Calculated properties

* Ir3WO8 [Immm]: TM (remark: doubtful) cell volume (Z = 2) 264.9 Å³
* SiSn [No. 199]: rev-vdW-DF2 cell volume 383.4 Å³, number of formula units Z 8
* π-Al9FeMg3Si5: GGA-PBE cell volume 300.1 Å³, number of formula units Z 1, volume per atom 16.67 Å³
* As2Se3Y4 [No. 187]: LDA cell volume (Z = 1) 234.3 Å³, volume per atom 26.03 Å³
* La5Tl2 [No. 62]: r²SCAN cell volume (28 atoms) 963.2 Å³, volume per atom 34.40 Å³
* C2GeSi [No. 115]: AM05 cell volume 44.40 Å³, number of formula units Z 1
* N2TaW [No. 7]: HSE cell volume (8 atoms) 82.79 Å³
* CsRb3Te2Cl8Br4 [P-4m2]: r2SCAN+SOC cell volume 591.6 Å³, number of formula units Z 1, volume per atom 32.87 Å³
* Br5Hg6Se4Tl [No. 87]: r2SCAN+rVV10 cell volume (Z = 4) 1844 Å³, volume per atom 28.81 Å³
* Ge3Si11 [R3m]: revTPSS cell volume (hexagonal axes, Z = 3) 869.5 Å³
* Na4GaAl2Si3O12Cl [Cc]: r²SCAN cell volume (Z = 4) 1406 Å³
* KLiO6Ta2 [No. 99]: r²SCAN cell volume 126.0 Å³, number of formula units Z 1